Ni2In3 on Si(110) by r2SCAN with HSE06 band edges (remark: this method failed its lab check) → electron barrier 0.51 eV, hole barrier 0.61 eV
film of Ta(110) on TlSe(110) by r2SCAN+rVV10 with HSE06 band edges (remark: this method failed a lab check: a barrier's change between two metals on one substrate) → electron barrier -0.00710 eV, hole barrier 0.530 eV
Os/CdSe(000-1) contact by r2SCAN with HSE06 band edges (remark: this method failed a lab check: a barrier's change between two contacts on one III–V crystal; this method failed a lab check: a barrier's change between two nitrides or other such compounds on Si or Ge) → electron barrier -0.209 eV, hole barrier 1.62 eV
film of Pd4S(100) on GdTaO4(001) by r2SCAN+rVV10 with HSE06 band edges (remark: this method failed a lab check: a barrier's change between two metals on one substrate; 4f levels left out) → electron barrier 1.88 eV, hole barrier 3.73 eV
film of V3B4(001) on AlSb(110) by r2SCAN+rVV10 with HSE06 band edges (remark: this method failed a lab check: a barrier's change between two metals on one substrate) → electron barrier 1.06 eV, hole barrier 0.49 eV
P63/mmc Re(0001) on P21/m V2O5(001) by r2SCAN+rVV10 with HSE06 band edges (remark: this method failed a lab check: a barrier's change between two metals on one substrate) → electron barrier 0.29 eV, hole barrier 2.54 eV
IrGa on 6H-SiC(000-1) by r2SCAN with HSE06 band edges (remark: this method failed its lab check) → electron barrier 1.33 eV, hole barrier 1.58 eV
film of LaPb3(100) on CaO(100) by r2SCAN+rVV10 with HSE06 band edges (remark: this method failed a lab check: a barrier's change between two metals on one substrate) → electron barrier 1.67 eV, hole barrier 3.64 eV